We ran DFT-PBEsol on K2GeF6 [P-3m1] and found that its volume of the unit cell (9 atoms) is 127.5 Å³.

We ran r2SCAN+rVV10 on rhombohedral Na$_5$Ca$_2$N [R$\bar{3}$m] and found that its volume of the unit cell (hexagonal axes) is 747.8 Å³, its number of formula units Z is 3 and its volume per atom is 31.16 Å³.

When monoclinic RhIrSi$_2$ [P2$_1$/m] is calculated with DFT (r2SCAN), the volume of the conventional unit cell (Z = 2) is 110.9 Å³.

We ran DFT (LDA) on orthorhombic ordered Ta$_{1.5}$Nb$_{0.5}$Co [Fmm2] and found that its volume of the conventional unit cell (24 atoms) is 354.9 Å³.